Computed values

* Al$_{3}$Mn$_{3}$Si$_{2}$Ge (Fmm2, orthorhombic): TM (remark: doubtful: the cell isn't fully relaxed) formation energy -0.4 eV per atom
* Sn$_{2}$Al$_{2}$BeN$_{4}$ (Pmn2$_{1}$, orthorhombic): r2SCAN+rVV10 formation energy -0.9 eV per atom
* Ag$_{7}$Ir (Fm-3m, cubic): SevenNet-l3i5 (machine-learned potential) formation energy 0.2 eV per atom
* Hf4Mo (R-3m): MACE-MPA-0 (machine-learned potential) formation energy 0.0 eV per atom
* AlNb(PO4)2(SO4) (Cc): r²SCAN formation energy -2.4 eV per atom
* TaScPb$_{2}$O$_{6}$ (Pmm2, orthorhombic): SCAN+rVV10 formation energy -2.6 eV per atom
* RhC6N6H3 (P-31m): HSE06 formation energy 0.2 eV per atom
* Cu$_{5}$NaCs$_{2}$Se$_{6}$ (P-4m2, tetragonal): r²SCAN formation energy -0.6 eV per atom
* MoV$_{2}$TiO$_{10}$ (P4, tetragonal): r2SCAN+U formation energy -2.4 eV per atom
* C$_{9}$H$_{4}$OF$_{4}$ (P1, triclinic): r2SCAN+rVV10 formation energy -0.4 eV per atom
* MoPr$_{2}$B$_{2}$O$_{9}$ (P-1, triclinic): r²SCAN formation energy -3.0 eV per atom
* Mg5Au (P-62m): r²SCAN formation energy -0.2 eV per atom
* C$_{12}$H$_{13}$NO$_{4}$ (P-1, triclinic): r2SCAN+rVV10 formation energy -0.3 eV per atom
* Zn$_{2}$BeTe$_{3}$ (P3m1, trigonal): HSE06 formation energy -0.5 eV per atom
* RhY$_{5}$Se$_{4}$ (I4/mmm, tetragonal): r²SCAN formation energy -1.8 eV per atom
* V6SnSb (Pm-3): HSE06 formation energy -0.3 eV per atom